| crystal | space group | method | remark | bulk over shear modulus | longitudinal sound speed [km/s] | transverse sound speed [km/s] | mean sound speed [km/s] | Debye temperature [K] | minimum lattice thermal conductivity [W/(m K)] |
|---|---|---|---|---|---|---|---|---|---|
| BeS | P63mc | r²SCAN | - | 1.39 | 8.98 | 5.44 | 6.01 | 735 | 1.9 |
| monoclinic FeNi4Ir2 | C2/m, no. 12 | r²SCAN | metallic, and in good metals electrons carry most of the heat | 2.25 | 5.31 | 2.81 | 3.14 | 408 | 1.2 |
| orthorhombic ZrFeP | Pnma, no. 62 | r²SCAN | metallic, and in good metals electrons carry most of the heat | 1.55 | 6.59 | 3.88 | 4.30 | 525 | 1.3 |
| monoclinic La2Mg3Ni2In | Cm, no. 8 | r²SCAN | metallic, and in good metals electrons carry most of the heat | 1.94 | 4.24 | 2.34 | 2.61 | 277 | 0.63 |
| monoclinic Ca2InMoO6 | C2/m, no. 12 | r2SCAN+U | - | 2.39 | 6.95 | 3.60 | 4.03 | 516 | 1.5 |
| orthorhombic Ca3Ti2O7 | Imm2, no. 44 | r²SCAN | - | 1.71 | 7.97 | 4.57 | 5.07 | 658 | 1.8 |
| rhombohedral ordered Hf0.75Ti0.25Te2 | R-3m, no. 166 | r2SCAN+rVV10 | metallic, and in good metals electrons carry most of the heat | 1.78 | 2.55 | 1.44 | 1.60 | 152 | 0.31 |
| tetragonal Pd3PtAu4 | I4/mmm, no. 139 | r²SCAN | metallic, and in good metals electrons carry most of the heat | 4.26 | 3.75 | 1.59 | 1.79 | 211 | 0.60 |